We ran LDA on ordered In₀.₅Al₀.₅Sb (space group P-4m2) and found that its unit cell volume (8 atoms) is 247.0 Å³.